Calculated properties

Crystal & Space group & Functional & Result \\
\hline
HfSe6TaZr & R3 & rev-vdW-DF2 & conventional cell volume (hexagonal axes, Z = 3) 639.5 Å³; volume per atom 23.68 Å³ \\
Br5MgMnNa & C2/c & r²SCAN+U+rVV10 & conventional cell volume (Z = 4) 926.1 Å³ \\
arsenic(II) sulfide (AsS) & F-43m & r²SCAN+D3(BJ) & conventional cell volume (8 atoms) 203.2 Å³ \\
Pd4AuIn & C2/m & TM & conventional cell volume (12 atoms) 189.4 Å³ \\
LiPd8 & I4/mmm & GGA-PBEsol & conventional cell volume (Z = 2) 256.5 Å³ \\
ordered Hf0.25Ti0.75Si & P21/m & r²SCAN & conventional cell volume 245.4 Å³; number of atoms in the cell 16 \\
BiLa6S2Se3 & C2/m & r²SCAN+rVV10 & conventional cell volume (Z = 2) 684.5 Å³ \\
La2LuO6Sc & Pm & GGA-PBE & conventional cell volume 146.9 Å³; number of formula units Z 1; volume per atom 14.69 Å³ \\
ClGeH2I & Pna21 & rVV10 & conventional cell volume (40 atoms) 923.4 Å³; volume per atom 23.09 Å³ \\
O6RuSr2Zr & P4/mmm & GGA-PBEsol & conventional cell volume 129.3 Å³; number of atoms in the cell 10 \\
URhGa & P-62m & r²SCAN & conventional cell volume (9 atoms) 168.8 Å³ \\
Ho3Sn3Zr2 & P63/mcm & r²SCAN & conventional cell volume 407.5 Å³; number of atoms in the cell 16 \\
Ga2V & P6/mmm & r²SCAN & conventional cell volume (Z = 1) 42.93 Å³; volume per atom 14.31 Å³ \\
CdGeO4Zn & Pmc21 & GGA-PBEsol & conventional cell volume 149.2 Å³; number of formula units Z 2; volume per atom 10.66 Å³ \\
B2Ta3 & P4/mbm & r²SCAN & conventional cell volume 125.6 Å³; number of atoms in the cell 10 \\
Co3Ni3S3Sn4Te & Cm & SevenNet-l3i5 (machine-learned potential) & conventional cell volume 483.4 Å³; number of formula units Z 2 \\
CsErTe3Zn & Cmcm & r²SCAN+rVV10 & conventional cell volume 841.0 Å³; number of formula units Z 4 \\
Br9K3Ti2 & P21 & r²SCAN+U+rVV10 & conventional cell volume (28 atoms) 863.0 Å³ \\
Rb4Mo5O15(SeO3)2·2H2O & C2 & r²SCAN & conventional cell volume (Z = 4) 2348 Å³ \\
Cu2InAlO4 & C2/m & PBEsol+U & conventional cell volume 190.1 Å³; number of formula units Z 2; volume per atom 11.88 Å³ \\
PRuS & P213 & r²SCAN+rVV10 & conventional cell volume (12 atoms) 183.7 Å³; volume per atom 15.31 Å³ \\
Sc2MgFeRh2 & P-3m1 & GGA-PBEsol & conventional cell volume (6 atoms) 91.98 Å³; volume per atom 15.33 Å³ \\
CCaGeO & P3m1 & GGA-PBE & conventional cell volume 70.40 Å³; number of atoms in the cell 4; volume per atom 17.60 Å³ \\
GaPt & P4/mmm & r²SCAN & conventional cell volume 29.68 Å³; number of atoms in the cell 2; volume per atom 14.84 Å³ \\
Fe3Li3O8Te & R-3m & GGA-PBEsol & conventional cell volume (hexagonal axes) 463.5 Å³; number of atoms in the cell 45 \\
alpha-plumbous oxide & P4/nmm & PBE+D3 & conventional cell volume (Z = 2) 84.70 Å³ \\
C16H11MnN4O3 & P-1 & r²SCAN+rVV10 & conventional cell volume (Z = 2) 693.0 Å³ \\
ZrGaSb & I4/mmm & r²SCAN & conventional cell volume (Z = 4) 258.4 Å³ \\
Ga23TaB8N32 & P1 & HSE & conventional cell volume 672.0 Å³; number of formula units Z 1 \\
Hf2O6PbSn & Amm2 & vdW-DF & conventional cell volume (20 atoms) 300.5 Å³ \\
Ba4F10Sn & I4/m & r²SCAN & conventional cell volume 572.7 Å³; number of atoms in the cell 30 \\
NaBaAgHfS4 & P-421m & MACE-MPA-0 (machine-learned potential) & conventional cell volume 424.2 Å³; number of atoms in the cell 16; volume per atom 26.51 Å³ \\